DFT results

## TiWC2 (space group Pmm2)
LAK results
unit-cell volume (4 atoms): 43.47 Å³
volume per atom: 10.87 Å³

## TaSbSe5 (space group I4mm)
MACE-MPA-0 (machine-learned potential) results
volume of the conventional unit cell: 663.2 Å³
number of formula units Z: 2

## Ti5Fe4Ga (space group P4/mmm)
SevenNet-0 (machine-learned potential) results
unit cell volume (Z = 1): 136.1 Å³

## Mo8O15N (space group P1)
DFT (PBEsol) results
conventional cell volume: 261.1 Å³
number of formula units Z: 1

## Hf5Si3 (space group P63/mcm)
DFT (r2SCAN) results
cell volume (16 atoms): 293.4 Å³
volume per atom: 18.34 Å³

## iron pyrite (FeS2)
DFT (PBE) results
unit cell volume: 157.6 Å³
number of atoms in the cell: 12
volume per atom: 13.13 Å³

## NaHg2GaSe3S (space group Cm)
PET-OMat-S (machine-learned potential) results
unit cell volume (Z = 2): 452.2 Å³

## CaHfO2(OH)2 (space group Fdd2)
r2SCAN+rVV10 results
cell volume V (64 atoms): 666.9 Å³
volume per atom: 10.42 Å³

## β-LiAl (space group Fd-3m)
DFT (PBEsol) results
cell volume (Z = 8): 252.6 Å³

## Ba3As (space group R-3m)
r2SCAN+rVV10 results
volume of the conventional unit cell (hexagonal axes): 672.7 Å³
number of formula units Z: 3

## MgCdSSe (space group P3m1)
DFT (LDA) results
unit cell volume: 301.4 Å³
number of formula units Z: 3

## SnGeTe2 (space group Cm)
DFT (PBEsol) results
volume of the conventional unit cell: 228.7 Å³
number of formula units Z: 2
volume per atom: 28.58 Å³